HSE run on Tl2Ge2O7 in Fd-3m (remark: or more) finished: smallest HSE06 direct gap between the first and second conduction bands near the band edge = 3 eV